Compound; Space group; Case; Theory; Remark; Result
LiCdInSe3; Cm; ε_biax = +3% in the (010) plane, all other strains zero; DFT-PBEsol; doubtful; hole eff. mass (directional harmonic avg.) 0.387 m_e
In2B3N5; I-4m2; under 8 GPa pressure; DFT-HSE06; doubtful; hole eff. mass (directional harmonic avg.) 0.627 m_e
BaY2O4; Fd-3m; -; LDA (VWN); -; hole eff. mass (directional harmonic avg.) 1.458 m_e
CsAg2TlSe2; P-3m1; -; DFT-r2SCAN; -; "hole eff. mass (directional harmonic avg.) 0.531 m_e; isotropic shear modulus μ (Hill approximation) 15.61 GPa; VRH Young's modulus 40.70 GPa; stiffness matrix element C11 70.79 GPa; stiffness matrix element C12 37.55 GPa"